N4I in Pna21; r2SCAN+rVV10; formation energy relative to the convex hull 31 meV/atom; cohesive energy (E_coh) 4.13 eV/atom; density of states at the Fermi energy 0.05 per eV per atom; bare Sommerfeld coefficient 0.55 mJ/(mol K²); D_calc 2.32 g/cc; energy of formation including the spin-orbit interaction -0.007 eV/atom
LaMg2Ag2 in I4/mmm; r2SCAN; formation energy relative to the convex hull 19 meV/atom; cohesive energy (E_coh) 2.85 eV/atom; density of states at the Fermi energy 0.73 per eV per atom; bare Sommerfeld coefficient 8.60 mJ/(mol K²); D_calc 5.60 g/cc
CuZn₃Al₁₂ in P4/mmm, no. 123; r2SCAN; formation energy relative to the convex hull 63 meV/atom; cohesive energy (E_coh) 3.19 eV/atom; density of states at the Fermi energy 0.36 per eV per atom; bare Sommerfeld coefficient 13.6 mJ/(mol K²); D_calc 3.93 g/cc
YHfAs2 in R-3m; r2SCAN; formation energy relative to the convex hull 19 meV/atom; cohesive energy (E_coh) 5.52 eV/atom; density of states at the Fermi energy 0.38 per eV per atom; bare Sommerfeld coefficient 3.60 mJ/(mol K²); D_calc 7.92 g/cc; energy of formation including the spin-orbit interaction -1.463 eV/atom
ordered Hf₀.₃₇₅Zr₀.₆₂₅N in R-3m, no. 166; r2SCAN; formation energy relative to the convex hull 41 meV/atom; cohesive energy (E_coh) 7.29 eV/atom; density of states at the Fermi energy 0.30 per eV per atom; bare Sommerfeld coefficient 1.42 mJ/(mol K²); D_calc 9.63 g/cc; energy of formation including the spin-orbit interaction -1.922 eV/atom
PdAu7In4 in P-1; r2SCAN; formation energy relative to the convex hull 26 meV/atom; cohesive energy (E_coh) 3.36 eV/atom; density of states at the Fermi energy 0.32 per eV per atom; bare Sommerfeld coefficient 9.0 mJ/(mol K²); D_calc 13.48 g/cc; energy of formation including the spin-orbit interaction -0.218 eV/atom
AlGe in P-1, no. 2; r2SCAN; formation energy relative to the convex hull 51 meV/atom; cohesive energy (E_coh) 3.68 eV/atom; density of states at the Fermi energy 0.02 per eV per atom; bare Sommerfeld coefficient 0.10 mJ/(mol K²); D_calc 3.91 g/cc
Au₁₀In₃ in P6₃/m, no. 176; r2SCAN; formation energy relative to the convex hull 0.0 meV/atom; cohesive energy (E_coh) 3.32 eV/atom; density of states at the Fermi energy 0.29 per eV per atom; bare Sommerfeld coefficient 9.0 mJ/(mol K²); D_calc 16.18 g/cc; energy of formation including the spin-orbit interaction -0.131 eV/atom
Co₂ZrAl in Fm-3m, no. 225; r2SCAN; formation energy relative to the convex hull 0.0 meV/atom; cohesive energy (E_coh) 5.20 eV/atom; density of states at the Fermi energy 0.24 per eV per atom; bare Sommerfeld coefficient 2.28 mJ/(mol K²); D_calc 6.98 g/cc
Ti₅IrZn₄ in P4/mmm, no. 123; r2SCAN; formation energy relative to the convex hull 60 meV/atom; cohesive energy (E_coh) 4.01 eV/atom; density of states at the Fermi energy 0.57 per eV per atom; bare Sommerfeld coefficient 13.4 mJ/(mol K²); D_calc 7.61 g/cc; energy of formation including the spin-orbit interaction -0.366 eV/atom
VPd₈Cu₂ in C2/m, no. 12; r2SCAN; formation energy relative to the convex hull 20 meV/atom; cohesive energy (E_coh) 4.27 eV/atom; density of states at the Fermi energy 0.80 per eV per atom; bare Sommerfeld coefficient 20.8 mJ/(mol K²); D_calc 10.94 g/cc
BaLaPt₄Ge₄ in Pm, no. 6; r2SCAN; formation energy relative to the convex hull 31 meV/atom; cohesive energy (E_coh) 5.34 eV/atom; density of states at the Fermi energy 0.48 per eV per atom; bare Sommerfeld coefficient 11.4 mJ/(mol K²); D_calc 11.05 g/cc; energy of formation including the spin-orbit interaction -0.898 eV/atom
MnAu₂Zn₆ in C2/m, no. 12; r2SCAN; formation energy relative to the convex hull 52 meV/atom; cohesive energy (E_coh) 2.23 eV/atom; density of states at the Fermi energy 0.30 per eV per atom; bare Sommerfeld coefficient 6.39 mJ/(mol K²); D_calc 10.38 g/cc; energy of formation including the spin-orbit interaction -0.145 eV/atom
Sc₃CoZn in Fmmm, no. 69; r2SCAN; formation energy relative to the convex hull 66 meV/atom; cohesive energy (E_coh) 3.89 eV/atom; density of states at the Fermi energy 0.56 per eV per atom; bare Sommerfeld coefficient 6.60 mJ/(mol K²); D_calc 4.65 g/cc
Ta₂NbSe₄ in C2/m, no. 12; r2SCAN; formation energy relative to the convex hull 44 meV/atom; cohesive energy (E_coh) 5.49 eV/atom; density of states at the Fermi energy 0.38 per eV per atom; bare Sommerfeld coefficient 6.30 mJ/(mol K²); D_calc 9.03 g/cc; energy of formation including the spin-orbit interaction -0.855 eV/atom
YAuGa₃ in I-4m2, no. 119; r2SCAN; formation energy relative to the convex hull 19 meV/atom; cohesive energy (E_coh) 3.81 eV/atom; density of states at the Fermi energy 0.18 per eV per atom; bare Sommerfeld coefficient 2.10 mJ/(mol K²); D_calc 8.71 g/cc; energy of formation including the spin-orbit interaction -0.608 eV/atom